Calculated properties

| compound | symmetry | method | unit cell volume [Å³] | number of atoms in the cell | volume per atom [Å³] |
|---|---|---|---|---|---|
| Hf2ZrTi2N5 | Imm2 | LDA | 210.4 | 20 | 10.52 |